Simulation summary

Task: estimate the r2SCAN result for SrCo2BeSi in I4mm, no. 107.
Answer: unit cell volume 163.1 Å³ and number of formula units Z 2

Task: estimate the r2SCAN result for Fe9Al2Si in P-3m1, no. 164.
Answer: unit cell volume (Z = 1) 142.7 Å³ and volume per atom 11.89 Å³

Q: What does r2SCAN give for NdRhZn in Pnma?
A: The unit cell volume is 476.6 Å³ and the number of formula units Z is 8.

Q: What does r2SCAN give for La2NbO5 in P2_1/c, no. 14?
A: The unit cell volume (Z = 4) is 437.1 Å³.